Simulation summary

compound  functional  remark  result
Pt$_2$Si(112)/GaAs(110) interface  r²SCAN+rVV10  this method failed a lab check: work of separation  separation work 1.71 J m-2
PbTi$_3$O$_7$(001)/BP(111)B interface  r²SCAN+rVV10  -  separation work 1.28 J m-2; minimum interfacial distance 1.36 Å; interface dipole potential -1.59 eV
ZrAl$_3$(101)/InAs(110) interface  r²SCAN+rVV10  this method failed a lab check: work of separation  separation work 1.55 J m-2
Ti(10$\bar{1}$0)/monoclinic ZrO$_2$(11$\bar{1}$) interface, coincidence cell 3  r²SCAN+rVV10  this method failed a lab check: work of separation  separation work 2.67 J m-2
SiC(110) [F$\bar{4}$3m]/Cu$_3$TaTe$_4$(110) interface  r²SCAN+rVV10  -  separation work 0.84 J m-2; minimum interfacial distance 1.98 Å; interface dipole potential 0.57 eV
In(101) on Ta2C(01−12) (anti-CdI2 structure)  r²SCAN+rVV10  -  ideal work of separation (W$_{sep}$) 2.86 J m-2; work of adhesion (capped at twice the metal surface energy) 1.03 J m-2; Young's contact angle 0 °; interface spacing 1.84 Å
Sn(101)/Pd$_2$Ge(10$\bar{1}$0) interface, coincidence cell 2  r²SCAN+rVV10  -  separation work 2.09 J m-2; minimum interfacial distance 2.65 Å; contact potential difference (CPD) -0.467 eV
MgF$_2$(100)/LaSF(001) interface, coincidence cell 2  r²SCAN+rVV10  -  separation work 0.607 J m-2; minimum interfacial distance 2.26 Å; interface dipole potential 0.216 eV